Simulation summary

1. Cs3KS4 (Immm): r2SCAN+rVV10 mh* along b 2.2 m_e, c-axis hole mass mh,c 3.1 m_e, hole effective mass along a 3.9 m_e
2. C8H6Br2Cu2N4 (P21/c): r2SCAN+rVV10 mh* (7° from c) 12 m_e, mh* along b 16 m_e, effective hole mass along a direction tilted 7° from the normal to the b–c plane 34 m_e
3. Br3EuSbSr2 (P4/mmm): r2SCAN+rVV10 mh (∥ ab) 19 m_e, c-axis hole mass mh,c 17 m_e
4. H6N4O4Pt (C2/m): r2SCAN+rVV10 effective hole mass along the ab-plane normal 1.6 m_e, hole effective mass along a 5.4 m_e, mh* along b 13 m_e
5. BaNbO6V (P3): DFT (r2SCAN) mh (∥ ab) 2.2 m_e, c-axis hole mass mh,c 3.0 m_e
6. AcAgCl4 (C2/m): r2SCAN+rVV10 mh* along b 1.1 m_e, hole effective mass along a 4.9 m_e, effective hole mass along the ab-plane normal 39 m_e
7. Cl7Na3Re (Cm): r2SCAN+rVV10 mh* along b 34 m_e
8. HoNa3O7Si2 (P63/m): DFT (r2SCAN) mh (∥ ab) 43 m_e, c-axis hole mass mh,c 13 m_e
9. AuMnS2Tl (Cmme): DFT (r2SCAN) hole effective mass along a 0.51 m_e, c-axis hole mass mh,c 1.1 m_e, mh* along b 2.3 m_e
10. C2LiNa3O6 (C2/m): DFT (r2SCAN) mh* along b 1.7 m_e, valence-band hole effective mass at an angle of 5° to a 3.5 m_e
11. KUSbO6 (Ima2): DFT (r2SCAN) c-axis hole mass mh,c 1.6 m_e, hole effective mass along a 2.7 m_e, mh* along b 4.6 m_e
12. C12H15F3N4O2Sn (P-1): r2SCAN+rVV10 effective hole mass along a direction tilted 6° from the normal to the b–c plane 5.9 m_e, effective mass of holes in a direction inclined at 6° to [011] 11 m_e, effective mass of holes in a direction inclined at 18° to [01−1] 41 m_e
13. Br6Na2Th (Pnnm): r2SCAN+rVV10 c-axis hole mass mh,c 2.5 m_e, mh* along b 7.2 m_e, hole effective mass along a 7.7 m_e
14. AgCr2CuO4 (P-6m2): r2SCAN+U mh (∥ ab) 2.2 m_e
15. Al2VO(BO3)2 (R32): r2SCAN+U mh (∥ ab) 8.2 m_e
16. AsCuGa2Te2 (I-4m2): r2SCAN+rVV10 mh (∥ ab) 0.32 m_e, c-axis hole mass mh,c 0.49 m_e
17. B6CdH12N4O10 (Fdd2): r2SCAN+rVV10 hole effective mass along a 3.6 m_e, mh* along b 4.2 m_e, c-axis hole mass mh,c 4.8 m_e
18. BaMnS4Sn (Fdd2): r2SCAN+rVV10 mh* along b 6.9 m_e, c-axis hole mass mh,c 8.1 m_e
19. Ba2LaMnSe5 (Cmc21): r2SCAN+rVV10 c-axis hole mass mh,c 3.2 m_e, hole effective mass along a 4.2 m_e, mh* along b 7.2 m_e
20. C17H15BrN2O2 (P-1): r2SCAN+rVV10 effective mass of holes at 3° to the b-axis 7.5 m_e, valence-band hole effective mass at an angle of 6° to a 31 m_e
21. RbIn5S8 (C2/m): DFT (r2SCAN) mh* (21° from c) 0.64 m_e, mh* along b 1.5 m_e, effective mass of holes in a direction inclined at 6° to [101] 4.7 m_e
22. low-temperature monoclinic BaBiO3 (P21/c): DFT (r2SCAN) mh* along b 0.49 m_e, valence-band hole effective mass at an angle of 2° to a 0.52 m_e, m* of holes at 2° from the normal to (001) 2.2 m_e
23. β-CCuNS (P63mc): DFT (r2SCAN) mh (∥ ab) 1.3 m_e, c-axis hole mass mh,c 0.78 m_e
24. AgSeTeY (P21): r2SCAN+rVV10 mh* along b 0.32 m_e, effective hole mass along a direction tilted 10° from the normal to the b–c plane 0.46 m_e, mh* (10° from c) 0.67 m_e